| Formula | Space group | Theory | Result |
|---|---|---|---|
| SnSiC$_2$ | P3m1 | PET-MAD-S 1.6 (machine-learned potential) | unit cell volume (12 atoms) 158.1 Å³ |
| AgTaWO$_6$ | Ima2 | r2SCAN+rVV10 | unit cell volume (Z = 4) 551.2 Å³; volume per atom 15.31 Å³ |
| Li$_2$Ga$_2$TiGeO$_8$ | P2$_1$2$_1$2$_1$ | DFT (r2SCAN) | unit cell volume (Z = 4) 553.3 Å³ |
| Li$_4$H$_3$ | R3m | rev-vdW-DF2 | unit cell volume (hexagonal axes, Z = 3) 201.2 Å³ |